DFT results

Within r²SCAN+rVV10 with HSE06 band edges, a Sr substitutional on Ag (SrAg) in orthorhombic Rb2AgNbS4 (space group Fddd) (remark: further charges may be stable) is found to have an emission FWHM at room temperature for hole capture in charge state 0 of 0.38 eV.

Within r²SCAN with HSE06 band edges, a Nb substitutional on Zr (NbZr) in orthorhombic NaCuZrS3 (space group Cmcm) is found to have an emission FWHM at room temperature for hole capture in charge state 0 of 0.34 eV.

A H interstitial (H_i) in rhombohedral Sc6WO12 (space group R-3) was studied in r²SCAN with HSE06 band edges, where its emission FWHM at room temperature for hole capture in charge state 0 equals 0.68 eV.

Within r²SCAN with HSE06 band edges, the In vacancy (Vac_In) in CrVO4-type indium orthovanadate is found to have a photoluminescence linewidth at room temperature for recombination of a conduction-band electron with the defect in charge state -2 of 0.78 eV.

A Cu substitutional on Be (CuBe) in wurtzite beryllium monoxide (space group P63mc) was studied in HSE06, where its photoluminescence linewidth at room temperature for recombination of a conduction-band electron with the defect in charge state 0 equals 0.81 eV.

Within r²SCAN with HSE06 band edges, a Se-on-Zn antisite (SeZn) in monoclinic MgZn2Se3 (space group Cc) (4a site at (0.0, 0.42, 0.0)) is found to have an emission FWHM at room temperature for hole capture in charge state -1 of 0.49 eV.

Within r²SCAN with HSE06 band edges, F on O's site in BiScO3 (space group R3c) is found to have an emission FWHM at room temperature for hole capture in charge state 0 of 0.71 eV.

A Cr substitutional on Cu (CrCu) in chalcopyrite copper aluminum selenide was studied in r²SCAN with HSE06 band edges, where its photoluminescence linewidth at room temperature for recombination of a conduction-band electron with the defect in charge state +1 equals 0.23 eV.

Within r²SCAN with HSE06 band edges, a N substitutional on O (NO) in rhombohedral IGZO (space group R3m) (3a site at (0, 0, 0.1)) is found to have an emission FWHM at room temperature for hole capture in charge state -1 of 0.55 eV.

Within r²SCAN with HSE06 band edges, a Ta substitutional on Mo (TaMo) in orthorhombic molybdic anhydride (space group Pna21) is found to have a photoluminescence linewidth at room temperature for recombination of a conduction-band electron with the defect in charge state 0 of 0.62 eV.

O vacancy in YAlTeO6 (space group P-31c) was studied in r²SCAN with HSE06 band edges (remark: further charges may be stable), where its photoluminescence linewidth at room temperature for recombination of a conduction-band electron with the defect in charge state +1 equals 0.75 eV.

A Ta substitutional on Ti (TaTi) in rutile (titanium(IV) oxide) was studied in HSE06 (remark: further charges may be stable), where its emission FWHM at room temperature for hole capture in charge state 0 equals 0.61 eV.

Within r²SCAN+rVV10 with HSE06 band edges, a Zr substitutional on Bi (ZrBi) in orthorhombic bismuthyl iodate (space group Pca21) is found to have an emission FWHM at room temperature for hole capture in charge state -1 of 0.54 eV.